DFT results

monoclinic CsFeTiO4 (space group Cm, #8); r2SCAN+U; total spin moment per formula unit: 0.00 μB
NiMnCr2O6 (space group R3); r2SCAN+U; net moment: 7.0 μB/formula unit
MgLa2RhO6 (space group P21/c); DFT (PBEsol); magnetic moment: 0.98 μB/formula unit
trigonal Cs2LiCrBr6 (space group P-3m1, #164); mBEEF (remark: other calculations of this phase find no net moment); total spin moment: 3.0 μB per formula unit
cubic HfCrRuAl (space group F-43m, #216); rSCAN; net magnetic moment: 3.0 μB/formula unit
tetragonal GdPd2Au (space group P4/mmm, #123); r2SCAN meta-GGA; total magnetic moment per formula unit: 0.00 μB
monoclinic Mo9O26 (space group P2/c, #13); r2SCAN+U (remark: the magnetic order is undecided); net moment: 0.00 μB/formula unit
monoclinic NaBiO2 (space group C2/c, #15); r2SCAN meta-GGA; total spin moment per formula unit: 0.00 μB
rhombohedral VWCrRh9 (space group R3m, #160); r2SCAN meta-GGA; total magnetic moment per formula unit: 1.68 μB
orthorhombic Ti3VO8 (space group Immm, #71); WC (remark: another spin order may be lower); magnetic moment: 1.00 μB/formula unit
monoclinic Bi2IrVTe6 (space group Pc, #7); r2SCAN+rVV10; magnetic moment per formula unit: 0.00 μB
CsLuF4 (space group P-3m1); HSE06 hybrid DFT; net magnetic moment: 0.00 μB/formula unit
trigonal TiTaWC3 (space group P3m1, #156); r2SCAN meta-GGA; net magnetic moment: 0.00 μB/formula unit
monoclinic NiGe(OH)6 (space group P21, #4); r2SCAN+U (remark: the magnetic order is undecided); total magnetic moment: 2.00 μB per formula unit
monoclinic Cs5ReO6 (space group C2/m, #12); rev-vdW-DF2; net magnetic moment: 0.00 μB/formula unit
cubic La2CoZrO6 (space group Fm-3m, #225); DFT (PBE) (remark: not the ground state; doubtful: the run may have ended in a false, metastable or unconverged electronic or spin state); magnetic moment: 2.93 μB per formula unit